DFT results

At the DFT-r2SCAN level, La$_{2}$Y (space group R$\bar{3}$m) shows a reflectance (λ = 450 nm) of 66 %, a reflectance (λ = 550 nm) of 70 %, a reflectance (λ = 633 nm) of 68 % and a reflectance (λ = 650 nm) of 68 %.
At the DFT-r2SCAN level, Ti$_{2}$Ru$_{5}$GeB$_{2}$ (space group P4/mbm) shows a reflectance (λ = 450 nm) of 52 %, a reflectance (λ = 550 nm) of 54 %, a reflectance (λ = 633 nm) of 55 % and a reflectance (λ = 650 nm) of 55 %.
According to DFT-r2SCAN, Ti$_{2}$Co$_{3}$Ni (space group R$\bar{3}$m) has a reflectance (λ = 450 nm) of 56 %, a reflectance (λ = 550 nm) of 57 %, a reflectance (λ = 633 nm) of 62 % and a reflectance (λ = 650 nm) of 63 %.
According to DFT-r2SCAN, Ba3CuAu3 (space group Imm2) has a reflectance (λ = 450 nm) of 40 %, a reflectance (λ = 550 nm) of 49 %, a reflectance (λ = 633 nm) of 49 % and a reflectance (λ = 650 nm) of 50 %.
At the DFT-r2SCAN level, La$_{3}$Ag$_{4}$Sn$_{4}$ (space group Immm) shows a reflectance (λ = 450 nm) of 52 %, a reflectance (λ = 550 nm) of 49 %, a reflectance (λ = 633 nm) of 49 % and a reflectance (λ = 650 nm) of 49 %.
According to DFT-r2SCAN, Ca$_{3}$Zn$_{2}$Ga$_{9}$ (space group Immm) has a reflectance (λ = 450 nm) of 64 %, a reflectance (λ = 550 nm) of 65 %, a reflectance (λ = 633 nm) of 61 % and a reflectance (λ = 650 nm) of 60 %.
At the DFT-r2SCAN level, SrNi$_{2}$Cu$_{3}$ (space group Cmcm) shows a reflectance (λ = 450 nm) of 54 %, a reflectance (λ = 550 nm) of 54 %, a reflectance (λ = 633 nm) of 56 % and a reflectance (λ = 650 nm) of 57 %.
According to r²SCAN+rVV10, BaAu$_{4}$Bi$_{4}$ (space group P4$_{2}$/nmc) has a reflectance (λ = 450 nm) of 62 %, a reflectance (λ = 550 nm) of 61 %, a reflectance (λ = 633 nm) of 61 % and a reflectance (λ = 650 nm) of 61 %.
At the DFT-r2SCAN level, Hf3Ru3GeSi2 (space group P-62m) shows a reflectance (λ = 450 nm) of 51 %, a reflectance (λ = 550 nm) of 51 %, a reflectance (λ = 633 nm) of 50 % and a reflectance (λ = 650 nm) of 49 %.
According to r²SCAN+rVV10, AuAs$_{3}$Te$_{4}$ (space group I4/mmm) has a reflectance (λ = 450 nm) of 88 %, a reflectance (λ = 550 nm) of 88 %, a reflectance (λ = 633 nm) of 88 % and a reflectance (λ = 650 nm) of 87 %.
At the DFT-r2SCAN level, ScFeSi (space group I4/mmm) shows a reflectance (λ = 450 nm) of 41 %, a reflectance (λ = 550 nm) of 46 %, a reflectance (λ = 633 nm) of 51 % and a reflectance (λ = 650 nm) of 52 %.
According to DFT-r2SCAN, Ca$_{3}$Ru$_{4}$Ge$_{4}$ (space group I$\bar{4}$3m) has a reflectance (λ = 450 nm) of 36 %, a reflectance (λ = 550 nm) of 45 %, a reflectance (λ = 633 nm) of 43 % and a reflectance (λ = 650 nm) of 43 %.
According to DFT-r2SCAN, WPd7 (space group I4/mmm) has a reflectance (λ = 450 nm) of 64 %, a reflectance (λ = 550 nm) of 64 %, a reflectance (λ = 633 nm) of 69 % and a reflectance (λ = 650 nm) of 69 %.
At the DFT-r2SCAN level, LaNi$_{2}$Ga (space group R$\bar{3}$m) shows a reflectance (λ = 450 nm) of 52 %, a reflectance (λ = 550 nm) of 54 %, a reflectance (λ = 633 nm) of 57 % and a reflectance (λ = 650 nm) of 57 %.
According to DFT-r2SCAN, ZrAl (space group P4/mmm) has a reflectance (λ = 450 nm) of 47 %, a reflectance (λ = 550 nm) of 47 %, a reflectance (λ = 633 nm) of 49 % and a reflectance (λ = 650 nm) of 50 %.
At the DFT-r2SCAN level, Ca$_{2}$RhAgC (space group P4/mmm) shows a reflectance (λ = 450 nm) of 48 %, a reflectance (λ = 550 nm) of 44 %, a reflectance (λ = 633 nm) of 47 % and a reflectance (λ = 650 nm) of 48 %.